Calculated properties

| crystal | space group | functional | result |
|---|---|---|---|
| C$_8$H$_7$BrO$_2$Ru | P$\bar{1}$ | r2SCAN+rVV10 | cell volume 442.7 Å³; number of formula units Z 2; volume per atom 11.65 Å³ |
| InScSe$_2$ | P4/mmm | LDA | volume of the conventional unit cell 88.59 Å³; number of formula units Z 1 |
| ZrNbCu | P4/nmm | r²SCAN | cell volume (Z = 2) 105.0 Å³ |
| Ba$_2$SrCaCu | P4/mmm | r2SCAN+SOC | unit cell volume 241.7 Å³; number of formula units Z 1; volume per atom 48.33 Å³ |
| TlFeCl4 | I41/a | r2SCAN+U+rVV10 | unit cell volume 684.0 Å³; number of formula units Z 4 |
| GaIn$_2$AsSb$_2$ | P3m1 | r²SCAN | cell volume V (Z = 1) 185.1 Å³ |
| FeO(OH) | R3m | r2SCAN+U+rVV10 | volume of the conventional unit cell (hexagonal axes) 111.1 Å³; number of atoms in the cell 12 |
| NaHg | Fd-3m | r²SCAN | cell volume 379.4 Å³; number of atoms in the cell 16 |
| KGeSe$_3$ | Cc | r²SCAN | volume of the conventional unit cell (Z = 8) 1247 Å³ |
| GaAlI$_4$ | Pnna | HSE06 | unit cell volume 1145 Å³; number of formula units Z 4 |
| Co$_8$Al$_3$Si$_5$ | P1 | PET-OMat-S (machine-learned potential) | volume of the unit cell 180.0 Å³; number of formula units Z 1 |
| CmCl$_3$ | P6$_3$/m | PBEsol | cell volume V 191.0 Å³; number of atoms in the cell 8 |